1. Ag2PdBr6 (space group P-31m): r²SCAN+rVV10 D_calc 5.28 g/cm³, energy relative to competing phases 24 meV atom⁻¹, cohesive energy of the solid 2.53 eV atom⁻¹
2. CsSnBi (space group P-6m2): r²SCAN+rVV10 D_calc 6.02 g/cm³, cohesive energy of the solid 2.64 eV atom⁻¹, Fermi-level density of states 0.03 per eV per atom
3. Ga3AlSb4 (space group R3m): PBEsol D_calc 5.221 g/cm³, average nearest-neighbour interatomic distance 2.649 Å, a-axis lattice constant 4.334 Å, c-axis length 42.42 Å, average of the 4 shortest interatomic distances from the Sb site 2.653 Å
4. Mn2CrO6 (space group P-31m): r²SCAN D_calc 5.23 g/cm³, energy relative to competing phases 60 meV atom⁻¹, cohesive energy of the solid 5.01 eV atom⁻¹, Fermi-level density of states 0.07 per eV per atom
5. OsBe4Si (space group P-6m2): r²SCAN D_calc 7.60 g/cm³, cohesive energy of the solid 4.91 eV atom⁻¹, Fermi-level density of states 0.067 per eV per atom
6. Li2IBr (space group P4/nmm): r²SCAN+D4 D_calc 3.84 g/cm³, energy relative to competing phases 24 meV atom⁻¹
7. LiFeF4 (space group Pbcn): r²SCAN+U D_calc 3.73 g/cm³, energy relative to competing phases -4 meV atom⁻¹
8. ScCuAl (space group Cmcm): r²SCAN D_calc 4.64 g/cm³, energy relative to competing phases 28 meV atom⁻¹, cohesive energy of the solid 4.30 eV atom⁻¹, Fermi-level density of states 0.73 per eV per atom
9. Cs9Mn2Te4Cl5 (space group I4/mmm): r²SCAN+rVV10 D_calc 3.81 g/cm³, energy relative to competing phases 54 meV atom⁻¹, cohesive energy of the solid 3.20 eV atom⁻¹
10. LuAgS2 (space group I41md): r²SCAN+rVV10 D_calc 6.97 g/cm³, energy relative to competing phases 17 meV atom⁻¹, cohesive energy of the solid 4.98 eV atom⁻¹
11. CuBS2 (space group I-42d): r²SCAN+rVV10 D_calc 4.12 g/cm³, energy relative to competing phases -23 meV atom⁻¹, cohesive energy of the solid 4.61 eV atom⁻¹
12. GdPdAgIn (space group F-43m): r²SCAN D_calc 9.84 g/cm³, energy relative to competing phases 76 meV atom⁻¹, cohesive energy of the solid 3.92 eV atom⁻¹, Fermi-level density of states 0.56 per eV per atom
13. LuTe3 (space group Cmcm): LDA D_calc 8.40 g/cm³, Fermi-level density of states 0.25 per eV per atom
14. KC2N2I (space group C2/m): r²SCAN D_calc 2.40 g/cm³, energy relative to competing phases 634 meV atom⁻¹, cohesive energy of the solid 4.43 eV atom⁻¹
15. Heusler Ni2HfGa: r²SCAN D_calc 11.11 g/cm³, cohesive energy of the solid 5.18 eV atom⁻¹, Fermi-level density of states 0.68 per eV per atom
16. As3PTeS4 (space group P21/m): r²SCAN+D4 D_calc 3.45 g/cm³, energy relative to competing phases 43 meV atom⁻¹
17. ScPt2Al (space group Fm-3m): PBEsol D_calc 12.17 g/cm³, Fermi-level density of states 0.44 per eV per atom
18. ScNi2Pd2H4 (space group C2/m): r²SCAN D_calc 7.97 g/cm³, cohesive energy of the solid 3.74 eV atom⁻¹, Fermi-level density of states 0.16 per eV per atom
19. Cs2MoF6 (space group I4/mmm): r²SCAN+U D_calc 4.17 g/cm³
20. ZrNb6Zn (space group Pmmm): r²SCAN D_calc 8.17 g/cm³, Fermi-level density of states 1.088 per eV per atom
21. LiPt3O4 (space group P-43n), non-spin-polarized: r²SCAN D_calc 12.20 g/cm³, cohesive energy of the solid 4.68 eV atom⁻¹, Fermi-level density of states 0.101 per eV per atom
22. KIr4B4 (space group P42/n): r²SCAN D_calc 12.19 g/cm³, cohesive energy of the solid 6.31 eV atom⁻¹, Fermi-level density of states 0.32 per eV per atom
23. B2NP (space group P3m1): PBEsol D_calc 3.181 g/cm³, average nearest-neighbour interatomic distance 1.689 Å, a-axis lattice constant 2.876 Å, c-axis length 4.852 Å, mean first-shell distance at the B site 1.695 Å
24. HoS (space group Fm-3m): r²SCAN+rVV10 D_calc 8.05 g/cm³, energy relative to competing phases -50 meV atom⁻¹, Fermi-level density of states 0.41 per eV per atom
25. Pa2NiSbP (space group P63/mmc): r²SCAN D_calc 10.55 g/cm³, cohesive energy of the solid 5.58 eV atom⁻¹, Fermi-level density of states 0.148 per eV per atom
26. TiNI (space group Pmmn): PBE D_calc 4.41 g/cm³, energy relative to competing phases 21 meV atom⁻¹, cohesive energy of the solid 5.12 eV atom⁻¹, Fermi-level density of states 0.02 per eV per atom
27. NaCaGaN2 (space group P2/m): r²SCAN+rVV10 D_calc 4.03 g/cm³, energy relative to competing phases 93 meV atom⁻¹, cohesive energy of the solid 3.81 eV atom⁻¹
28. Cs3Pt2Ge2Br (space group Cmcm): r²SCAN+rVV10 D_calc 5.83 g/cm³, cohesive energy of the solid 3.82 eV atom⁻¹, Fermi-level density of states 0.21 per eV per atom
29. FeSi-type RuSi (space group P213): PBEsol D_calc 8.314 g/cm³, average nearest-neighbour interatomic distance 2.380 Å, a-axis lattice constant 4.690 Å, average of the 4 shortest interatomic distances from the Ru site 2.404 Å [lab value: density 8.25 g/cm³ (FeSi type), a = 4.703 Å (FeSi type)]
30. CsLi4Pb2Cl13 (space group P1): r²SCAN+rVV10 D_calc 3.50 g/cm³, cohesive energy of the solid 3.08 eV atom⁻¹
31. Rb2ScSe2F (space group P-3m1): r²SCAN+rVV10 D_calc 4.29 g/cm³, energy relative to competing phases 31 meV atom⁻¹, cohesive energy of the solid 4.24 eV atom⁻¹
32. Na2Au3TlAs2 (space group R-3m): r²SCAN D_calc 8.71 g/cm³, cohesive energy of the solid 2.87 eV atom⁻¹, Fermi-level density of states 0.03 per eV per atom